[PBEsol] HfNb2N3 [Immm]: unit-cell volume (Z = 2) = 130.0 Å³
[HSE06] Nd2Mo4O15 [P-1]: cell volume = 655.6 Å³, number of formula units Z = 2, volume per atom = 15.61 Å³
[r2SCAN] body-centered tetragonal indium: conventional cell volume (2 atoms) = 52.50 Å³
[PBE] YScInN3 [P3m1]: unit-cell volume = 78.41 Å³, number of atoms in the cell = 6
[r2SCAN+D3(BJ)] Ta4TeSe7 [P3m1]: conventional cell volume = 273.3 Å³, number of formula units Z = 1
[PBEsol] Mg5SSe4 [Imm2]: cell volume V = 507.5 Å³, number of atoms in the cell = 20
[BLYP] anatase titania: volume of the unit cell = 143.5 Å³, number of formula units Z = 4
[r2SCAN] RuNiGeSi [Pmn21]: volume of the unit cell = 107.3 Å³, number of formula units Z = 2
[PBEsol] BaLaPd2P2 [C2/m]: unit cell volume = 263.2 Å³, number of formula units Z = 2
[r2SCAN] Nb2W5Co6 [R3m]: conventional cell volume (hexagonal axes) = 519.1 Å³, number of atoms in the cell = 39
[PBEsol] Mg2Sc2Co [I4/mmm]: volume of the conventional unit cell (Z = 2) = 194.6 Å³
[r2SCAN+rVV10] V3RhH [Pm-3m]: cell volume = 55.25 Å³, number of atoms in the cell = 5, volume per atom = 11.05 Å³
[PBEsol] Li2CN2 [R-3m]: unit cell volume (hexagonal axes) = 157.8 Å³, number of atoms in the cell = 15
[PBE] La2Au2Sn [P4/mbm]: cell volume V = 270.5 Å³, number of formula units Z = 2
[MACE-MPA-0+D3(BJ) (machine-learned potential)] Ac2O2BrCl [P4mm]: volume of the conventional unit cell = 127.3 Å³, number of formula units Z = 1
[PET-OMat-S+D3(BJ) (machine-learned potential)] SnMoS4 [P-6m2]: unit-cell volume = 117.5 Å³, number of formula units Z = 1
[LDA] InGaAs2 [Pmn21]: unit-cell volume = 196.9 Å³, number of formula units Z = 2, volume per atom = 24.61 Å³
[WC] SrMgSi [P4/nmm]: unit cell volume (6 atoms) = 151.6 Å³
[PBE] Ru3Rh [Pm-3m]: cell volume V (4 atoms) = 56.01 Å³, volume per atom = 14.00 Å³
[r2SCAN] Gd2Ti2O7 (gadolinium titanate) [Cmc21]: volume of the conventional unit cell = 529.8 Å³, number of formula units Z = 4, volume per atom = 12.04 Å³
[r2SCAN] ZnGa5Sn [P4/mmm]: volume of the unit cell = 136.9 Å³, number of atoms in the cell = 7, volume per atom = 19.56 Å³
[r2SCAN] Li2MgGeS4 [I-4]: unit cell volume (16 atoms) = 334.6 Å³
[PBEsol] BaTa2O6 (barium metatantalate) [P4/mmm]: unit cell volume = 126.6 Å³, number of formula units Z = 1, volume per atom = 14.07 Å³
[r2SCAN] SrMgPdSi2 [F222]: unit cell volume = 395.5 Å³, number of atoms in the cell = 20, volume per atom = 19.77 Å³
[r2SCAN] MgFeNi2C [P4/mmm] (remark: doubtful): unit cell volume (5 atoms) = 55.92 Å³
[PET-OMat-S (machine-learned potential)] YRhP [I41md]: volume of the unit cell = 225.2 Å³, number of formula units Z = 4
[r2SCAN] Hf2MoIn [Cmmm]: unit cell volume = 159.6 Å³, number of atoms in the cell = 8
[r2SCAN+D3(BJ)] SbO2F [Cc]: unit cell volume (Z = 4) = 197.4 Å³
[PBE] rock-salt ytterbium monotelluride: unit cell volume (8 atoms) = 250.2 Å³
[PBEsol] YGaAl2N4 [Pm]: unit cell volume (Z = 1) = 98.94 Å³
[r2SCAN] NbV3C4 [Pm-3m]: cell volume (8 atoms) = 76.91 Å³
[LDA] AuInTeSe [P1]: unit-cell volume = 210.3 Å³, number of atoms in the cell = 8